When Zn₂NiCa₃ [Pnma] is calculated with r²SCAN, the volume of the conventional unit cell is 600.7 Å³ and the number of atoms in the cell is 24. When InSe [I4/mcm] is calculated with GGA-PBEsol, the volume of the conventional unit cell is 423.4 Å³ and the number of formula units Z is 8.